First-principles data

- rhombohedral WAl6O12 (space group #148): GGA-PBEsol unit cell volume (hexagonal axes, Z = 3) 518.8 Å³